W<sub>3</sub>O<sub>5</sub> (C2/m, No. 12) by r2SCAN meta-GGA → net magnetic moment μ 0.00 Bohr magnetons per atom